{"formula": "GaPd9Sn2", "sg": "P4/mmm, tetragonal", "xc": "r2SCAN", "unit cell volume (Z = 1) [Å³]": 186.8}
{"formula": "ScNi", "sg": "Pm-3m", "xc": "LDA", "cell volume (Z = 1) [Å³]": 29.41, "volume per atom [Å³]": 14.70}
{"formula": "Bi8S9O3", "sg": "P1", "xc": "MACE-MPA-0 (machine-learned potential)", "unit cell volume [Å³]": 512.8, "number of formula units Z": 1}
{"formula": "Ba2HLuO5Zr", "sg": "Pmc21, orthorhombic", "xc": "r2SCAN", "unit cell volume [Å³]": 306.0, "number of formula units Z": 2}